Q: What does rigid-ion Morse (force field) give for rhombohedral Al2O6SrTi in R32?
A: The cell volume (hexagonal axes) is 317.1 Å³, the number of formula units Z is 3 and the volume per atom is 10.57 Å³.